Calculated properties

formula & space group & system & functional & remark & result & measured \\
\hline
Ga2NaTe4Tl & P4/mcc, no. 124 & - & r2SCAN meta-GGA & - & incompressibility 25 GPa & - \\
Rb$_{2}$AgCaCl$_{6}$ & P4/mmm & - & r2SCAN+rVV10 & - & magnetic moment 0.0 μB/atom & - \\
RbSrBiCl$_{6}$ & P$\bar{3}$1c & - & r2SCAN+rVV10 & - & energy above hull (E$_{hull}$) 54 meV per atom; cohesive energy per atom 3.49 eV per atom; calculated density 3.18 g/cm³; spin-orbit-corrected formation energy per atom -1.970 eV per atom & - \\
Ba$_{4}$Mg & I4/m & - & PET-OMat-S (machine-learned potential) & - & lowest zone-centre optic mode frequency (negative when imaginary) 39.82 1/cm & - \\
Ba2RuRhSi2 & P-4m2 & - & r2SCAN+rVV10 & - & principal EFG component V$_{zz}$ at the Ba site -7.10 ×10²¹ V/m²; Ba-site field-gradient asymmetry parameter 0.14; modulus of the barium nuclear quadrupole coupling e²Qq/h 40.5 MHz; highest NQR transition frequency for Ba 20.3 MHz; principal EFG component V$_{zz}$ at the Ru site 5.33 ×10²¹ V/m²; Ru-site field-gradient asymmetry parameter 0.00 & - \\
ZnBe$_{3}$Te$_{4}$(102) slab & I$\bar{4}$2m & - & r2SCAN meta-GGA & - & VBM depth below vacuum 5.5 eV & - \\
Pb3Ti2SnO9 & Pmm2 & Cl substituting for O (site 6 of 6), 1 in 18 & r2SCAN meta-GGA & - & length of lattice vector a 3.921 Å; lattice constant b 11.75 Å; c 4.806 Å; ⟨d⟩ from the doped site to its 2 NNs 2.720 Å; ΔV$_{atom}$/V$_{atom}$ 12.63 % & - \\
IrNiCu & I4mm & - & r2SCAN meta-GGA & - & calculated density 14.27 g/cm³; avg. NN distance r$_{NN}$ 2.521 Å; length of lattice vector a 2.628 Å; c 10.60 Å; mean distance d$_{avg}$ of the 12 nearest atoms from the Ir site 2.602 Å & - \\
Sr$_{2}$PtI & P2$_{1}$/m & - & DFT (PBEsol) & - & calculated energy gap 0.0 eV & - \\
Li7Nb7WO24 & R3 & - & r2SCANh & without LO-TO splitting & highest Γ-point phonon frequency 876 1/cm & - \\
Al2BiSe4 & P4/nnc, no. 126 & - & r2SCAN and r2SCAN+rVV10 & - & ε$_{s}$ 14 & - \\
film of SnO$_{2}$(101) (P4$_{2}$/mnm) on InGaO$_{3}$(0001) (P6$_{3}$/mmc), lattice match 2 & - & - & r2SCAN+rVV10 & - & work of separation per unit area 1.97 J/m2; shortest distance across the interface 1.91 Å; interfacial dipole 0.432 eV & - \\
bismuthinite (Bi$_{2}$S$_{3}$) & - & $\mathrm{Mg_{Bi}}$ center, Wyckoff site 4c, atomic coordinates 0.34, 0.25, 0.97 & HSE06 hybrid DFT & - & E(-/+) - E$_{VBM}$ 0.74 eV; E$_{CBM}$ - E(-/+) 1.24 eV & - \\
NbV$_{2}$Ir & Ama2 & - & r2SCAN meta-GGA & - & occupation n_4d per Nb atom 4.4; DOS-weighted average of E − E$_{F}$ over occupied Nb 4d states -2.68 eV; occupation n_3d per V atom 3.9; DOS-weighted average of E − E$_{F}$ over occupied V 3d states -1.88 eV; occupation n_5d per Ir atom 7.8; DOS-weighted average of E − E$_{F}$ over occupied Ir 5d states -3.87 eV & - \\
Zr6Co16Ge7 & Fm-3m & - & r2SCAN+DMFT at 600 K with a fixed double counting, paramagnetic, from the conductivity under 0.5 eV & - & effective plasma frequency ω$_{p}$ from the DMFT optical spectral weight below 0.5 eV 3.75 eV & - \\
Pt2GeSi & P21/m & - & r2SCAN meta-GGA & - & enthalpy of formation -0.6 eV per atom & - \\
Ga$_{3}$AlP$_{3}$Sb & Pmm2 & $\mathrm{Ga_{Sb}}^{0}$ center, supercell of 32 atoms & r2SCAN meta-GGA & - & mean radial displacement of the defect's first coordination shell (positive outward) -0.115 Å; greatest distance moved by any host atom 0.209 Å & - \\
Y$_{3}$CuGeSe$_{7}$ & P6$_{3}$ & $\mathrm{Y_{Cu}}$ center, Δμ at the growth limit of lowest defect ΔH$_{f}$ & r2SCAN with HSE06 band edges & further charges may be stable & E$_{f}$(q = +2, E$_{F}$ = E$_{VBM}$) -0.26 eV; E$_{f}$(q = 0, E$_{F}$ = E$_{VBM}$) 3.48 eV & - \\
Li2MnSiO4 & Pmn21 & Cu substituting for Mn, 1 in 4 & DFT (PBEsol) & - & total magnetization of the cell 14 μ_B; maximum local spin moment 3.965 μ_B & - \\
RuPd3As2 & Ibam & - & r2SCAN meta-GGA & - & N_4d(E$_{F}$) of Ru in states/(eV·Ru atom) 0.21; N_4d(E$_{F}$) of Pd in states/(eV·Pd atom) 0.10; N_4s(E$_{F}$) of As in states/(eV·As atom) 0.018; N_4p(E$_{F}$) of As in states/(eV·As atom) 0.098 & - \\
Zr(PO$_{4}$)F & C2/c & $\mathrm{F_{O}}$ center, on the 8f position with (x, y, z) = (0.16, 0.01, 0.41) & DD-RSH-CAM & - & E(-/+) - E$_{VBM}$ 6.40 eV; E$_{CBM}$ - E(-/+) 2.28 eV & - \\
V2O5 & Pnma & - & r2SCAN+rVV10 and r2SCAN & - & position of the strongest Raman peak 144 1/cm; percentage of the total Raman spectral area in the strongest line 26; Raman efficiency of the strongest peak 1700 ×10⁻⁹ per cm per sr; total Raman scattering efficiency 6600 ×10⁻⁹ per cm per sr; mean ε$_{∞}$ 4.86 & V2O5 (Pmmn): electronic permittivity 4 \\
Ba$_{3}$In$_{2}$O$_{6}$ & I4/mmm & $\mathrm{v_{In}}$ center, Δμ at the growth limit of lowest defect ΔH$_{f}$ & r2SCAN with HSE06 band edges & - & E$_{f}$(q = +1, E$_{F}$ = E$_{VBM}$) 2.81 eV; E$_{f}$(q = 0, E$_{F}$ = E$_{VBM}$) 3.61 eV; E$_{f}$(q = -2, E$_{F}$ = E$_{VBM}$) 5.39 eV; E$_{f}$(q = -3, E$_{F}$ = E$_{VBM}$) 6.76 eV & - \\
Y$_{2}$GeSe & R$\bar{3}$m & - & r2SCAN+rVV10 & - & enthalpy of formation -1.6 eV per atom & - \\